First-principles data

We ran r²SCAN on orthorhombic RbCuO2 (Cmcm) and found that its electric field gradient (EFG) Vzz at rubidium nuclei is 3.25 ×10²¹ V/m², its ηQ(Rb) is 0.34, its absolute value of the nuclear quadrupole coupling constant of rubidium is 10.5 MHz, its frequency of the uppermost Rb NQR line is 5.35 MHz, its electric field gradient (EFG) Vzz at copper nuclei is -10.5 ×10²¹ V/m² and its ηQ(Cu) is 0.21.
We ran r2SCAN+U on monoclinic K2USi6O15 (C2/c) and found that its electric field gradient (EFG) Vzz at potassium nuclei is 1.13 ×10²¹ V/m², its ηQ(K) is 0.63, its absolute value of the nuclear quadrupole coupling constant of potassium is 1.65 MHz and its frequency of the uppermost K NQR line is 0.875 MHz.
When DyFeO3 (Pnma) is calculated with r2SCAN+U, the electric field gradient (EFG) Vzz at iron nuclei is 1.51 ×10²¹ V/m² and the ηQ(Fe) is 0.68.
When Ti3Pd4Cu2 (C2/c) is calculated with r²SCAN, the electric field gradient (EFG) Vzz at copper nuclei is 1.96 ×10²¹ V/m², the ηQ(Cu) is 0.79, the absolute value of the nuclear quadrupole coupling constant of copper is 10.4 MHz and the frequency of the uppermost Cu NQR line is 5.73 MHz.